Computed values

R-3m BaTiF6(10-10) on Pbcn BiVO4(010) / r²SCAN+rVV10 with HSE06 band edges / band offset VBM(BaTiF6) − VBM(BiVO4) -2.65 eV
Pnma CaSnO3(001) on Ia-3 Pr2O3(110) / r²SCAN+rVV10 with HSE06 band edges (remark: 4f levels left out) / band offset VBM(CaSnO3) − VBM(Pr2O3) -0.44 eV / band offset CBM(CaSnO3) − CBM(Pr2O3) -1.28 eV
Cu2ZnGeSe4(001) (I-42m)/Sb2S3(100) (Pnma) heterointerface / r²SCAN+rVV10 with HSE06 band edges / band offset VBM(Cu2ZnGeSe4) − VBM(Sb2S3) 1.13 eV / band offset CBM(Cu2ZnGeSe4) − CBM(Sb2S3) 0.15 eV
RbI(110) (Fm-3m)/Al2O3(01-12) (R-3c) heterointerface, lattice match 2 / r²SCAN+rVV10 with HSE06 band edges / band offset VBM(RbI) − VBM(Al2O3) 1.54 eV / band offset CBM(RbI) − CBM(Al2O3) -2.05 eV
Cu2MgSiSe4(010) (Pmn2_1)/CdF2(111) (Fm-3m) heterointerface / r²SCAN+rVV10 with HSE06 band edges / band offset VBM(Cu2MgSiSe4) − VBM(CdF2) 4.08 eV / band offset CBM(Cu2MgSiSe4) − CBM(CdF2) 0.976 eV
SrS(100) (Fm-3m)/Si(110) (Fd-3m) heterointerface, lattice match 2 / r²SCAN+rVV10 with HSE06 band edges / band offset VBM(SrS) − VBM(Si) -1.80 eV / band offset CBM(SrS) − CBM(Si) 0.501 eV
AgInTe2(001) (I-42d)/FeF2(001) (P4_2/mnm) heterointerface / r²SCAN+rVV10 with HSE06 band edges / band offset VBM(AgInTe2) − VBM(FeF2) 0.567 eV / band offset CBM(AgInTe2) − CBM(FeF2) -2.35 eV
SrO(100) (Fm-3m)/LaBO3(101) (Pnma) heterointerface / r²SCAN+rVV10 with HSE06 band edges / band offset VBM(SrO) − VBM(LaBO3) 1.08 eV / band offset CBM(SrO) − CBM(LaBO3) -0.88 eV